Calculated properties

Formula & Symmetry & Case & Theory & Result \\
\hline
O3-NaCoO$_2$ & - & - & r²SCAN+rVV10 & volumetric mass density 5.16 g/cc; energy relative to competing phases -60 meV atom⁻¹; cohesive energy (E$_{coh}$) 4.58 eV per atom \\
Hf$_2$N$_2$S & P-3m1 & Er$_\text{Hf}$, at the defect's most favorable μ limit & r²SCAN with HSE06 band edges & formation energy with the Fermi level at midgap 0.55 eV \\